Simulation summary

When B$_7$NP$_6$ (space group I$\bar{4}$m2) is calculated with PBEsol, the volume of the conventional unit cell (28 atoms) is 299.6 Å³.